Q: What does TPSS give for PbFCl-type BaFI (remark: doubtful)?
A: The hole mass (harmonic mean over directions) is 0.902 m_e.

Q: What does rev-vdW-DF2 give for sulphur (P2₁/c, No. 14)?
A: The hole mass (harmonic mean over directions) is 1.144 m_e.

Q: What does SCAN give for PbCdSe₂ (P4̄m2, No. 115) (remark: doubtful)?
A: The hole mass (harmonic mean over directions) is 0.751 m_e.

Q: What does SCAN give for Ca₂SiGeO₆ (R3̄m, No. 166) (superlattice with a 2 + 2 repeat)?
A: The hole mass (harmonic mean over directions) is 0.916 m_e.

Task: estimate the TPSS result for Cs₂TeF₄Cl₂ (I4/mmm, No. 139).
Answer: hole mass (harmonic mean over directions) 2.870 m_e

Q: What does r2SCAN meta-GGA give for In₃Ga₂AlP₆ (C222, No. 21)?
A: The hole mass (harmonic mean over directions) is 0.232 m_e.

Task: estimate the DFT (PBEsol) result for RbGaGeBrCl₅ (P1, No. 1) (remark: doubtful).
Answer: hole mass (harmonic mean over directions) 4.247 m_e

Q: What does DFT (PBEsol) give for MgZn₇Te₈ (I4̄2m, No. 121)?
A: The hole mass (harmonic mean over directions) is 0.205 m_e.

Q: What does DFT-LDA give for BeHg₃S₄ (I4̄2m, No. 121)?
A: The hole mass (harmonic mean over directions) is 0.138 m_e.

Q: What does r²SCAN-L give for CuInBr₄ (I4̄, No. 82) (remark: doubtful: it relaxed to a cell whose proportions differ from the given one's by over 8%)?
A: The hole mass (harmonic mean over directions) is 2.447 m_e.

Task: estimate the r²SCAN+D4 result for C₈H₆Te₂ (P2₁/c, No. 14) (remark: doubtful).
Answer: hole mass (harmonic mean over directions) 1.548 m_e

Q: What does N12 give for CaZrSiGeO₇ (P1, No. 1) (remark: doubtful)?
A: The hole mass (harmonic mean over directions) is 3.280 m_e.

Task: estimate the DFT-LDA result for Ag₃AuSe₂ (R32, No. 155).
Answer: hole mass (harmonic mean over directions) 0.759 m_e

Task: estimate the r2SCAN meta-GGA result for Cs2Na3LiF6 (C2) (remark: doubtful).
Answer: hole mass (harmonic mean over directions) 2.290 m_e

Q: What does r2SCAN meta-GGA give for In₃Ga₂P₂As₃ (R3m, No. 160)?
A: The hole mass (harmonic mean over directions) is 0.093 m_e.

Q: What does PBEsol+D3 give for Cd₄MgHgSe₄Te₂ (Pmm2, No. 25) (superlattice with a 1 + 1 repeat)?
A: The hole mass (harmonic mean over directions) is 0.210 m_e.

Q: What does rMGGAC give for BaO₄Br₂ (Ccce, No. 68)?
A: The hole mass (harmonic mean over directions) is 2.069 m_e.

Q: What does DFT (PBEsol) give for Fe₂AsPSe₂ (P2₁, No. 4)?
A: The hole mass (harmonic mean over directions) is 1.244 m_e and the energy of mixing from FePSe and FeAsSe in the P21/c structure is 12.03 meV/atom.

Q: What does AM05+U give for Cs₂Rb₂NiPdSe₄ (Pmm2, No. 25)?
A: The hole mass (harmonic mean over directions) is 1.105 m_e.

Task: estimate the r2SCAN meta-GGA result for Cs₂HfBr₅I (I4mm, No. 107) (-1% (110) biaxial strain).
Answer: hole mass (harmonic mean over directions) 0.935 m_e, energy relative to the unstrained cell 0.540 meV/atom and mean in-plane stress, positive in tension -0.195 GPa

Q: What does AM05 give for LiLaTe₂ (R3̄m, No. 166)?
A: The hole mass (harmonic mean over directions) is 0.550 m_e, the shear modulus (Hill average) is 18.94 GPa, the Young's modulus (Hill average) is 47.77 GPa, the elastic constant C11 is 64.00 GPa and the elastic constant C12 is 20.59 GPa.

Task: estimate the HSE06 hybrid DFT result for CaGaAlSe2S2 (P21).
Answer: hole mass (harmonic mean over directions) 1.281 m_e and energy of mixing from CaGaAlS4 and CaGaAlSe4 in the Cmcm structure 6.478 meV/atom

Task: estimate the TM result for Sb4TeSe3Br4 (P3m1).
Answer: hole mass (harmonic mean over directions) 0.858 m_e

Q: What does r2SCAN meta-GGA give for Mg₅ZnSe₃Te₃ (P3m1, No. 156) (+1.5% equibiaxial strain in (112̄0), other strain components zero)?
A: The hole mass (harmonic mean over directions) is 0.402 m_e, the energy relative to the unstrained cell is 3.956 meV/atom and the mean in-plane stress, positive in tension is 1.449 GPa.

Q: What does TASK give for YTlSe₂ (P6₃/mmc, No. 194)?
A: The hole mass (harmonic mean over directions) is 0.325 m_e.

Task: estimate the DFT-LDA result for Pb₃HgSTe₃ (Pm, No. 6).
Answer: hole mass (harmonic mean over directions) 0.341 m_e and highest zone-centre vibration of the computed cell 216.5 cm⁻¹

Task: estimate the r2SCAN meta-GGA result for GeSi4C5 (P3m1).
Answer: hole mass (harmonic mean over directions) 0.547 m_e, shear modulus (Hill average) 192.7 GPa, Young's modulus (Hill average) 447.5 GPa, elastic constant C11 508.7 GPa and elastic constant C12 101.1 GPa

Q: What does HISS give for C10H6Ga2F4N4 (C2/m) (-1.5% uniaxial strain along [001]) (remark: doubtful)?
A: The hole mass (harmonic mean over directions) is 2.019 m_e.

Q: What does MGGAC give for InBiSb₂O₆ (Pc, No. 7) (remark: doubtful)?
A: The hole mass (harmonic mean over directions) is 2.271 m_e.

Q: What does TASK give for an atomically thin sheet of YGaI₄ (C2/m, No. 12) (thickness of 3 layers)?
A: The hole mass (harmonic mean over directions) is 0.530 m_e.

Task: estimate the vdW-DF3-opt1 result for Si6H16O4P2 (P-1) (remark: doubtful).
Answer: hole mass (harmonic mean over directions) 1.871 m_e

Task: estimate the r2SCAN meta-GGA result for Cs2CaO2 (P-3m1) (remark: doubtful).
Answer: hole mass (harmonic mean over directions) 4.416 m_e